FeCu3F7 (Cmmm, orthorhombic)
functional: GGA-PBEsol
remark: doubtful: the cells may be in different spin or electronic states, so their differences needn't come from the stated change
DOS within ~0.4 eV of EF: 0.666 states/eV per atom
spin polarisation of the electronic states near the Fermi level: -79.63 %
maximum local spin moment: 3.977 μB

Eu2MgWO6 (I4/m, tetragonal)
functional: r2SCAN meta-GGA
unsigned on-site spin magnetic moment (Eu, w/ SOC): 6.61 μB
unsigned on-site spin magnetic moment (W, w/ SOC): 0.16 μB
net μ_spin (SOC): 13.94 μB per formula unit

K5AuO2Te (P4/mmm, tetragonal)
functional: r2SCAN+rVV10 shifted to the HSE06 gap
refractive index at 589 nm (E ⊥ c): 1.83
refractive index along the c axis at 589 nm: 1.99

Y3NiGa3Sn2 (P-62m, hexagonal)
functional: r2SCAN meta-GGA
Y 4d partial density of states at the Fermi level per eV per Y atom: 0.66
Ni 3d partial density of states at the Fermi level per eV per Ni atom: 0.98
Ga 4s partial density of states at the Fermi level per eV per Ga atom: 0.096
Ga 4p partial density of states at the Fermi level per eV per Ga atom: 0.22
Sn 5s partial density of states at the Fermi level per eV per Sn atom: 0.026
Sn 5p partial density of states at the Fermi level per eV per Sn atom: 0.29

SrIrSn5 (P4/mmm)
functional: r2SCAN meta-GGA
ε′(633 nm): -2.4
ε″(633 nm): 26

BaNiAuP (P4/nmm)
functional: r2SCAN meta-GGA
number of 3p electrons per phosphorus atom in filled states: 4.2
phosphorus 3p band centre (filled states only, Fermi level at zero): -3.86 eV

RbCaScF6 (Imma, orthorhombic)
functional: r2SCAN meta-GGA
mh* (∥ a): 3.2 m_e

Sr3GeO (Imma, orthorhombic), n-type carriers
functional: HSE06 with spin–orbit coupling
Seebeck coefficient (1e+18 cm⁻³ doping, 900 K): -214 μV K⁻¹
Seebeck coefficient (1e+19 cm⁻³ doping, 900 K): -331 μV K⁻¹
Seebeck coefficient (1e+20 cm⁻³ doping, 900 K): -163 μV K⁻¹

ordered Sc1.5Al0.5N (P6_3/mmc, hexagonal)
functional: r2SCAN+rVV10
crystal density: 3.64 g/cm^3
energy relative to competing phases: 60 meV per atom
E_coh: 5.95 eV atom⁻¹
DOS(EF): 0.35 per eV per atom

Tl3LaTb2Se6 (C2/m)
functional: r2SCAN+rVV10
average electron effective mass: 0.91 m_e

tolovkite (IrSbS) (P2_13, cubic)
functional: r2SCAN meta-GGA
energy above the hull (EAH): 0.0 meV per atom
E_coh: 4.80 eV atom⁻¹
crystal density: 10.26 g/cm^3
formation energy E_f calculated with spin–orbit coupling (SOC): -0.575 eV atom⁻¹
experiment: density = 10.5 g/cm³ (tolovkite)

CsRb3Mg2Pb2 (Pm), at 300 K
functional: r2SCAN meta-GGA
cutoff frequency for 50% of the phonon heat transport: 22 1/cm
cutoff frequency for 90% of the phonon heat transport: 115 1/cm

RhGeTe (Pbca), Ge vacancy
functional: DD-RSH-CAM
transition level ε(0/-) measured from the VBM: 0.45 eV
transition level ε(0/-) measured down from the CBM: 0.05 eV
transition level ε(-/2-) measured from the VBM: 0.49 eV
transition level ε(-/2-) measured down from the CBM: 0.01 eV

YAl3O6 (Pc, monoclinic)
functional: r2SCAN meta-GGA
net magnetic moment μ: 0.0 μB/atom

BiCd2Mn2InTe4 (Imm2, orthorhombic)
functional: r2SCAN+rVV10
max. atomic moment: 4.36 μB
saturation magnetization: 0.00 T
min(E_non-FM) − EFM: -55 meV per magnetic atom

Cs2MnSnTe4 (Fddd, orthorhombic)
functional: r2SCAN+rVV10
max. atomic moment: 4.37 μB
saturation magnetization: 0.00 T
min(E_non-FM) − EFM: -6 meV per magnetic atom

sulvanite-type Cu3TaTe4, gap: own, wavelength: 589, thickness: 500
functional: r2SCAN with independent particles and HSEsol's gap, where absorption reaches 1 per μm
remark: by direct transitions alone, 0.59 eV above the indirect gap
optical absorption edge taken at α = 1 μm⁻¹: 2.34 eV

YPd7Sn2 (I4/mmm)
functional: r2SCAN meta-GGA
volume: 18 Å^3/atom

BaSb2Xe5F22 (Fmmm, orthorhombic)
functional: r2SCAN meta-GGA
remark: elastically unstable
C11: 21.5 GPa
C12: 13.6 GPa
C13: 14.3 GPa
C22: 25.9 GPa
C23: 11.8 GPa
C33: 34.8 GPa

Fm-3m TiN(100) on P4/mmm FeNi(101)
functional: r2SCAN+rVV10
work of separation: 2.49 J/m^2
smallest cross-interface atomic separation: 2.01 Å
Φ(TiN) − Φ(FeNi): -2.15 eV

amorphous nickel-silicon (80 at.% Ni and 20 at.% Si)
functional: r2SCAN meta-GGA
remark: a learned potential made the glass
mass per unit volume: 8.112 g/cm^3
mean coordination number (MCN): 12.152
bond length averaged over all bonds: 2.465 Å
formation energy relative to the pure elements: -0.230 eV atom⁻¹

Ag2Al(001) surface (C2/c, monoclinic), thickness t = 4.6 Å
functional: r2SCAN+SOC
computed Eg: 0.0 eV

MgLa3Ce3Sn (P-4m2), +3% biaxial strain in the (110) plane
functional: optB86b-vdW+SOC
DOS within ~0.2 eV of EF: 2.977 states/eV per atom
maximum local spin moment: 0.880 μB
largest orbital moment magnitude on any atom: 0.402 μB

Lu2CdS4(111) surface (Fd-3m, cubic), outermost layer a half layer of Lu, subsurface Cd
functional: r2SCAN meta-GGA
surface energy σ: 0.9 J/m^2